Formula, Symmetry, Functional, avg. NN distance at the P site (6 neighbors) [Å]
monoclinic scandium phosphate (ScPO4), P21/c, DFT-r2SCAN, 1.735